Computed values

Formula	Space group	Theory	Result
stibiotantalite (TaSbO₄)	-	hybrid DFT (HSE06)	cell volume 327.8 Å³; number of atoms in the cell 24
vacancy-ordered double perovskite cesium hexabromotellurate(IV)	Fm-3m	CHGNet 0.3.0 (machine-learned potential)	cell volume 1441 Å³; number of atoms in the cell 36
V5Au	Cmmm	DFT (PBEsol)	cell volume 162.4 Å³; number of atoms in the cell 12
trigonal Pb₃Mg₃Se₂Te₄	P3m1	DFT (PBEsol)	cell volume 427.2 Å³; number of atoms in the cell 12
monoclinic MgCaSi₂P₄	C2	r2SCAN+rVV10	cell volume (16 atoms) 332.3 Å³; volume per atom 20.77 Å³
monoclinic NbTaP₄	Cm	DFT (PBEsol)	cell volume 187.4 Å³; number of formula units Z 2
monoclinic AuAsCO	P2₁/m	HSE06+D3(BJ)	cell volume (8 atoms) 165.0 Å³
tetragonal Ta₅Ge	I-4	DFT (r2SCAN)	cell volume 1718 Å³; number of atoms in the cell 96